First-principles data

* SnBi4Te7 (P-3m1): MPB, on r2SCAN+rVV10 with the gap of HSE06 (remark: the shortest wavelength that was tried) shortest anomalous-dispersion wavelength λ_min of a waveguide 1696 nm